Computed values

compound & space group & method & result \\
\hline
V2Se3 & C2/c, #15 & DFT (r2SCAN) & principal component of the electric field gradient at the vanadium site -3.45 ×10²¹ V/m²; V quadrupolar asymmetry parameter ηQ 0.52; V quadrupolar coupling magnitude 4.34 MHz; maximum vanadium nuclear quadrupole resonance (NQR) frequency 0.905 MHz \\
LaBi2Sb & P4/mmm, #123 & r2SCAN+rVV10 & principal component of the electric field gradient at the lanthanum site 3.63 ×10²¹ V/m²; La quadrupolar asymmetry parameter ηQ 0.00; La quadrupolar coupling magnitude 18.1 MHz; maximum lanthanum nuclear quadrupole resonance (NQR) frequency 3.87 MHz; principal component of the electric field gradient at the bismuth site 58.9 ×10²¹ V/m²; Bi quadrupolar asymmetry parameter ηQ 0.09 \\